Experiment gives RhSbTe (pyrite type) a density of 8.96 g/cm³ (298 K, X-ray density). r2SCAN gives RhSbTe (P213) a crystal density of 8.73 g/cm^3, a formation energy ΔEcp relative to the most competing phases of -68 meV/atom and a cohesive energy of 3.97 eV atom⁻¹.